Calculated properties

CdAg$_2$GeSe$_3$Te [No. 8], -0.8% biaxial strain in the (010) plane by r2SCAN meta-GGA => lowest zone-center optical phonon frequency (negative if imaginary) 22.57 1/cm
RuCoLaO$_6$ [No. 149] by r2SCAN+U => ε$_2$ at 0.5 eV excluding the intraband (Drude) term 3.6, ε$_2$ at 0.75 eV excluding the intraband (Drude) term 2.6, ε$_2$ at 1 eV excluding the intraband (Drude) term 3.9, ε$_2$ at 1.25 eV excluding the intraband (Drude) term 1.1, ε$_2$ at 1.5 eV excluding the intraband (Drude) term 1.2, ε$_2$ at 2 eV excluding the intraband (Drude) term 8.4
ordered AgGaTe$_{0.5}$S$_{1.5}$ [No. 5] by r2SCAN+rVV10 => formation enthalpy -0.5 eV/atom
Mg3W5Ag2 [Pmma] by r2SCAN meta-GGA => formation enthalpy 0.0 eV/atom
AuBaLiSe$_2$ [No. 67] by r2SCAN+rVV10 => electron DOS effective mass 0.38 mₑ, CB effective density of states at 300 K 5.9e+18 cm⁻³, energy offset of the second conduction band from the first 0.35 eV, hole effective mass 0.53 mₑ, valence-band density-of-states effective mass 1.1 mₑ, effective density of states for holes at T = 300 K 2.8e+19 cm⁻³
ThHgTl$_2$Br$_6$ [No. 146] by r2SCAN+rVV10 shifted to the HSE06 gap => static index of refraction (electronic only) 1.96, optical permittivity ε$_{opt}$ 3.86, n(589 nm) 2.04, birefringence in the long-wavelength limit 0.073, birefringence at a wavelength of 589 nm 0.091, Abbe number (ν$_d$) 17
hexagonal Ga2S3 [P61] by r2SCANh => static dielectric constant ε$_0$ 9; vs experimental value: Ga2S3 (γ, F-43m): static permittivity 7.5 (298 K, infrared reflectivity)
Y$_3$Sb$_2$Te [No. 164] by SevenNet-0 (machine-learned potential) => lowest zone-center optical phonon frequency (negative if imaginary) 67.46 1/cm